{"formula": "YAg5Zn7", "sg": "Imm2", "xc": "r2SCAN", "unscreened Drude plasma energy [eV]": 4.56, "smallest principal Drude plasma energy ħω_p [eV]": 4.36, "first (lowest) plasmon energy [eV]": 9.78, "plasmonic figure of merit −ε′/ε″ at 633 nm": 1.8, "fraction of incident sunlight absorbed by an opaque specimen [%]": 22, "luminous transmittance T_lum for a 10 nm thin film [%]": 38}
{"formula": "TaNbNi", "sg": "Ima2", "xc": "r2SCAN", "unscreened Drude plasma energy [eV]": 3.77, "smallest principal Drude plasma energy ħω_p [eV]": 3.48, "first (lowest) plasmon energy [eV]": 19.76, "plasmonic figure of merit −ε′/ε″ at 633 nm": 0.15, "fraction of incident sunlight absorbed by an opaque specimen [%]": 37, "luminous transmittance T_lum for a 10 nm thin film [%]": 19}
{"formula": "Ti₈Bi", "sg": "I4/mmm", "xc": "r2SCAN", "unscreened Drude plasma energy [eV]": 2.57, "smallest principal Drude plasma energy ħω_p [eV]": 2.44, "first (lowest) plasmon energy [eV]": 16.99, "plasmonic figure of merit −ε′/ε″ at 633 nm": 0.09, "fraction of incident sunlight absorbed by an opaque specimen [%]": 42, "luminous transmittance T_lum for a 10 nm thin film [%]": 24}
{"formula": "SrPt₃P", "sg": "Cmcm", "xc": "r2SCAN", "unscreened Drude plasma energy [eV]": 3.59, "smallest principal Drude plasma energy ħω_p [eV]": 2.66, "first (lowest) plasmon energy [eV]": 13.73, "fraction of incident sunlight absorbed by an opaque specimen [%]": 48, "luminous transmittance T_lum for a 10 nm thin film [%]": 23, "spectral width of the hyperbolic regime [eV]": 0.00}
{"formula": "CoPt3Bi8", "sg": "P2/m", "xc": "r²SCAN+rVV10", "unscreened Drude plasma energy [eV]": 3.91, "smallest principal Drude plasma energy ħω_p [eV]": 3.33, "first (lowest) plasmon energy [eV]": 15.85, "fraction of incident sunlight absorbed by an opaque specimen [%]": 38, "luminous transmittance T_lum for a 10 nm thin film [%]": 14, "spectral width of the hyperbolic regime [eV]": 0.00}
{"formula": "MgHfAu₂", "sg": "P4/mmm", "xc": "r2SCAN", "unscreened Drude plasma energy [eV]": 6.52, "smallest principal Drude plasma energy ħω_p [eV]": 6.04, "first (lowest) plasmon energy [eV]": 11.96, "plasmonic figure of merit −ε′/ε″ at 633 nm": 0.68, "fraction of incident sunlight absorbed by an opaque specimen [%]": 33, "luminous transmittance T_lum for a 10 nm thin film [%]": 37}
{"formula": "HfTi₃C₂Sb₂", "sg": "P3m1", "xc": "r2SCAN", "unscreened Drude plasma energy [eV]": 4.70, "smallest principal Drude plasma energy ħω_p [eV]": 3.55, "first (lowest) plasmon energy [eV]": 19.11, "plasmonic figure of merit −ε′/ε″ at 633 nm": 0.17, "fraction of incident sunlight absorbed by an opaque specimen [%]": 43, "luminous transmittance T_lum for a 10 nm thin film [%]": 30}
{"formula": "MgPd₈Cu₂", "sg": "C2/m", "xc": "r2SCAN", "unscreened Drude plasma energy [eV]": 4.03, "smallest principal Drude plasma energy ħω_p [eV]": 3.33, "first (lowest) plasmon energy [eV]": 7.34, "plasmonic figure of merit −ε′/ε″ at 633 nm": 0.56, "fraction of incident sunlight absorbed by an opaque specimen [%]": 32, "luminous transmittance T_lum for a 10 nm thin film [%]": 24}
{"formula": "Nb₅Ir₄Au", "sg": "P4/mmm", "xc": "r2SCAN", "unscreened Drude plasma energy [eV]": 6.23, "smallest principal Drude plasma energy ħω_p [eV]": 4.80, "first (lowest) plasmon energy [eV]": 13.22, "fraction of incident sunlight absorbed by an opaque specimen [%]": 36, "luminous transmittance T_lum for a 10 nm thin film [%]": 15, "spectral width of the hyperbolic regime [eV]": 0.00}
{"formula": "Sr₃Pd₂Al₄", "sg": "C2/m", "xc": "r2SCAN", "unscreened Drude plasma energy [eV]": 3.36, "smallest principal Drude plasma energy ħω_p [eV]": 2.21, "first (lowest) plasmon energy [eV]": 11.05, "plasmonic figure of merit −ε′/ε″ at 633 nm": 0.67, "fraction of incident sunlight absorbed by an opaque specimen [%]": 38, "luminous transmittance T_lum for a 10 nm thin film [%]": 38}
{"formula": "La₂MgAl", "sg": "Fm3̄m", "xc": "r2SCAN", "unscreened Drude plasma energy [eV]": 2.33, "first (lowest) plasmon energy [eV]": 4.94, "above-plasmon transparency window width [eV]": 0.00, "plasmonic figure of merit −ε′/ε″ at 633 nm": 0.12, "fraction of incident sunlight absorbed by an opaque specimen [%]": 40, "luminous transmittance T_lum for a 10 nm thin film [%]": 19}
{"formula": "AgZn₅Al₆", "sg": "Cmmm", "xc": "r2SCAN", "unscreened Drude plasma energy [eV]": 10.04, "smallest principal Drude plasma energy ħω_p [eV]": 9.61, "first (lowest) plasmon energy [eV]": 14.51, "plasmonic figure of merit −ε′/ε″ at 633 nm": 1.1, "fraction of incident sunlight absorbed by an opaque specimen [%]": 13, "luminous transmittance T_lum for a 10 nm thin film [%]": 13}
{"formula": "Ga₂Nb₃S₆", "sg": "R32", "xc": "r²SCAN+rVV10", "unscreened Drude plasma energy [eV]": 2.22, "smallest principal Drude plasma energy ħω_p [eV]": 0.38, "first (lowest) plasmon energy [eV]": 20.23, "fraction of incident sunlight absorbed by an opaque specimen [%]": 66, "luminous transmittance T_lum for a 10 nm thin film [%]": 36, "spectral width of the hyperbolic regime [eV]": 0.34}
{"formula": "La₄Sb₃Te", "sg": "I4/mmm", "xc": "r²SCAN+rVV10", "unscreened Drude plasma energy [eV]": 3.01, "smallest principal Drude plasma energy ħω_p [eV]": 2.91, "first (lowest) plasmon energy [eV]": 0.89, "above-plasmon transparency window width [eV]": 0.28, "fraction of incident sunlight absorbed by an opaque specimen [%]": 64, "luminous transmittance T_lum for a 10 nm thin film [%]": 40}
{"formula": "Sr₂MgAu₄In₃", "sg": "P4̄m2", "xc": "r2SCAN", "unscreened Drude plasma energy [eV]": 4.77, "smallest principal Drude plasma energy ħω_p [eV]": 4.22, "first (lowest) plasmon energy [eV]": 8.94, "plasmonic figure of merit −ε′/ε″ at 633 nm": 0.96, "fraction of incident sunlight absorbed by an opaque specimen [%]": 30, "luminous transmittance T_lum for a 10 nm thin film [%]": 33}
{"formula": "Mn3Rh4Si", "sg": "I4/mmm", "xc": "r2SCAN", "unscreened Drude plasma energy [eV]": 3.60, "smallest principal Drude plasma energy ħω_p [eV]": 3.20, "first (lowest) plasmon energy [eV]": 17.32, "fraction of incident sunlight absorbed by an opaque specimen [%]": 45, "luminous transmittance T_lum for a 10 nm thin film [%]": 25, "spectral width of the hyperbolic regime [eV]": 0.00}
{"formula": "Y₃Ru₂Si₃", "sg": "Cmcm", "xc": "r2SCAN", "unscreened Drude plasma energy [eV]": 2.27, "smallest principal Drude plasma energy ħω_p [eV]": 1.76, "first (lowest) plasmon energy [eV]": 16.91, "fraction of incident sunlight absorbed by an opaque specimen [%]": 51, "luminous transmittance T_lum for a 10 nm thin film [%]": 33, "spectral width of the hyperbolic regime [eV]": 0.00}
{"formula": "Ca₃Ag₈Zn₃", "sg": "Immm", "xc": "r2SCAN", "unscreened Drude plasma energy [eV]": 4.98, "smallest principal Drude plasma energy ħω_p [eV]": 4.62, "first (lowest) plasmon energy [eV]": 8.33, "plasmonic figure of merit −ε′/ε″ at 633 nm": 1.9, "fraction of incident sunlight absorbed by an opaque specimen [%]": 19, "luminous transmittance T_lum for a 10 nm thin film [%]": 38}
{"formula": "TiNbPt2", "sg": "P4/mmm", "xc": "r2SCAN", "unscreened Drude plasma energy [eV]": 6.02, "smallest principal Drude plasma energy ħω_p [eV]": 5.97, "first (lowest) plasmon energy [eV]": 13.06, "plasmonic figure of merit −ε′/ε″ at 633 nm": 0.34, "fraction of incident sunlight absorbed by an opaque specimen [%]": 37, "luminous transmittance T_lum for a 10 nm thin film [%]": 19}
{"formula": "Y2Au2In", "sg": "P4/mbm", "xc": "r2SCAN", "unscreened Drude plasma energy [eV]": 4.02, "smallest principal Drude plasma energy ħω_p [eV]": 3.05, "first (lowest) plasmon energy [eV]": 11.16, "plasmonic figure of merit −ε′/ε″ at 633 nm": 0.65, "fraction of incident sunlight absorbed by an opaque specimen [%]": 39, "luminous transmittance T_lum for a 10 nm thin film [%]": 36}
{"formula": "La₃Rh₂B₂N₃", "sg": "I4/mmm", "xc": "r2SCAN", "unscreened Drude plasma energy [eV]": 3.74, "smallest principal Drude plasma energy ħω_p [eV]": 3.08, "first (lowest) plasmon energy [eV]": 12.06, "fraction of incident sunlight absorbed by an opaque specimen [%]": 60, "luminous transmittance T_lum for a 10 nm thin film [%]": 35, "spectral width of the hyperbolic regime [eV]": 0.14}
{"formula": "ScZrIrAg", "sg": "F-43m", "xc": "r2SCAN", "unscreened Drude plasma energy [eV]": 3.88, "first (lowest) plasmon energy [eV]": 12.86, "plasmonic figure of merit −ε′/ε″ at 633 nm": 0.04, "fraction of incident sunlight absorbed by an opaque specimen [%]": 45, "luminous transmittance T_lum for a 10 nm thin film [%]": 40, "mean imaginary part of the interband dielectric function from 800 to 2500 nm": 35}